{"compound": "S₃Se₅W₄", "space_group": "Pm, monoclinic", "method": "rev-vdW-DF2", "volume of the unit cell [Å³]": 235.1, "number of formula units Z": 1}